Computed values

AlCdSbSe [Pmn2$_{1}$] was studied in G₀W₀@r2SCAN, before the exciton, where its calculated band gap by G0W0, before the exciton equals 1.66 eV.